First-principles data

Q: What does r²SCAN+rVV10 give for trigonal Ga2VSe4 (P-3m1)?
A: The unit cell volume is 163.5 Å³ and the number of formula units Z is 1.

Q: What does PBEsol give for lonsdaleite Si?
A: The unit cell volume (4 atoms) is 80.20 Å³.

Q: What does PBEsol give for PbSnMoO6 (P312)?
A: The unit cell volume (Z = 1) is 128.8 Å³.

Q: What does r²SCAN+D3(BJ) give for Te4Sb3AsBr4 (Cm)?
A: The unit cell volume (Z = 2) is 786.5 Å³.

Task: estimate the r2SCAN result for rhombohedral ZnPbPAs (R3m).
Answer: unit cell volume (hexagonal axes, Z = 3) 302.0 Å³

Q: What does MACE-MPA-0 (machine-learned potential) give for rhombohedral Y2O3 (R-3c)?
A: The unit cell volume (hexagonal axes, 30 atoms) is 448.4 Å³.

Q: What does r²SCAN+rVV10 give for AlGeO3 (P-31m)?
A: The unit cell volume (10 atoms) is 115.6 Å³ and the volume per atom is 11.56 Å³.

Task: estimate the r2SCAN result for ZrOs2 (P63/mmc).
Answer: unit cell volume (12 atoms) 200.9 Å³

Q: What does r²SCAN+rVV10 give for monoclinic InIr2Te4 (C2/m)?
A: The unit cell volume (Z = 2) is 393.7 Å³.

Q: What does HSE06 give for monoclinic Ag2CdSiS4 (Pc)?
A: The unit cell volume is 361.4 Å³, the number of formula units Z is 2 and the volume per atom is 22.59 Å³.

Q: What does HSE06 give for BaSr3S4 (P4/mmm)?
A: The unit cell volume is 231.6 Å³, the number of formula units Z is 1 and the volume per atom is 28.95 Å³.

Task: estimate the SevenNet-l3i5 (machine-learned potential) result for tetragonal VPt4 (I4/m).
Answer: unit cell volume 151.4 Å³ and number of atoms in the cell 10

Q: What does PBE give for orthorhombic Ti2N2O (Cmc21)?
A: The unit cell volume is 334.7 Å³ and the number of atoms in the cell is 20.

Q: What does PET-OMAD-S (machine-learned potential) give for rhombohedral Pb3SnSe4 (R-3m)?
A: The unit cell volume (hexagonal axes, 24 atoms) is 670.1 Å³.

Q: What does rev-vdW-DF2 give for monoclinic PtSSe (C2/m)?
A: The unit cell volume (Z = 4) is 259.5 Å³.

Task: estimate the HSE06 result for tetragonal Ti3O4 (I4/mmm).
Answer: unit cell volume (Z = 2) 136.5 Å³

Task: estimate the r2SCAN result for monoclinic Y2Rh2Zn3 (C2/m).
Answer: unit cell volume 255.5 Å³, number of atoms in the cell 14 and volume per atom 18.25 Å³

Q: What does r²SCAN+D3(BJ)-ATM give for cubic SrCaSc4O8 (F-43m)?
A: The unit cell volume is 764.1 Å³ and the number of formula units Z is 4.

Q: What does r2SCAN give for orthorhombic CaPd2Al (Pmmn)?
A: The unit cell volume (Z = 2) is 160.9 Å³.

Task: estimate the r2SCAN result for cubic ZnTe (F-43m).
Answer: unit cell volume (8 atoms) 228.5 Å³

Task: estimate the SevenNet-0 (machine-learned potential) result for trigonal LaScO3 (P3m1).
Answer: unit cell volume (Z = 1) 71.28 Å³

Task: estimate the r2SCAN result for orthorhombic TbRhO3 (Pnma).
Answer: unit cell volume (Z = 4) 229.4 Å³ and volume per atom 11.47 Å³

Q: What does r²SCAN+U give for triclinic CaNiMoO6 (P-1)?
A: The unit cell volume is 224.1 Å³, the number of formula units Z is 2 and the volume per atom is 12.45 Å³.

Task: estimate the r2SCAN result for hexagonal TiO (P-6m2).
Answer: unit cell volume (Z = 1) 19.18 Å³